Computed values

Calculations on tetragonal Sc3Mg2Al (P4/mmm) with r2SCAN yield a unit-cell volume (6 atoms) of 130.9 Å³ and a volume per atom of 21.82 Å³.

With HSE06+D3, we obtain for tetragonal calcium tungstate a unit cell volume (24 atoms) of 303.8 Å³ and a volume per atom of 12.66 Å³.

With LDA, we obtain for rhombohedral InGaO3 (R3c) a conventional cell volume (hexagonal axes, 30 atoms) of 325.7 Å³.

Calculations on Sc4Co7Ge6 (Im-3m) with r2SCAN yield a unit cell volume of 475.7 Å³ and a number of atoms in the cell of 34.

With SevenNet-l3i5 (machine-learned potential), we obtain for tetragonal KScHf2O6 (P4/mmm) a unit cell volume (10 atoms) of 134.9 Å³ and a volume per atom of 13.49 Å³.

With PBEsol, we obtain for tetragonal MgHgPb2P4 (I-4) a cell volume V of 421.6 Å³ and a number of formula units Z of 2.

Calculations on hexagonal NbNi2 (P6_3/mmc) with PET-OMat-S (machine-learned potential) yield a unit cell volume of 156.0 Å³ and a number of atoms in the cell of 12.

With PBEsol, we obtain for tetragonal Nb5Mo4 (I4/mmm) a conventional cell volume of 295.8 Å³ and a number of atoms in the cell of 18.

Calculations on orthorhombic ordered Cs2AuP0.5Sb0.5 (Amm2) with optB88-vdW yield a volume of the conventional unit cell of 610.6 Å³ and a number of atoms in the cell of 16.

With r2SCAN, we obtain for hexagonal Y3PdGa3Si2 (P-62m) a volume of the unit cell (Z = 1) of 173.6 Å³.

Calculations on monoclinic Sc2Sb2SeS5 (Pm) with r2SCAN+D3(BJ) yield a unit cell volume of 236.3 Å³ and a number of formula units Z of 1.

With PBEsol, we obtain for TiSiO4 (Pmn21) a unit cell volume of 109.1 Å³ and a number of formula units Z of 2.

Calculations on trigonal WSnSe4 (P3m1) with rev-vdW-DF2 yield a unit cell volume of 141.7 Å³ and a number of atoms in the cell of 6.

With r2SCAN, we obtain for CaHgSn (P63mc) a cell volume V of 158.0 Å³, a number of atoms in the cell of 6 and a volume per atom of 26.34 Å³.

With r2SCAN, we obtain for CoPdH2 (C2/m) a unit-cell volume of 132.6 Å³ and a number of formula units Z of 4.

Calculations on tetragonal Cs2CaH4 (I4/mmm) with WC yield a unit cell volume (Z = 2) of 312.0 Å³.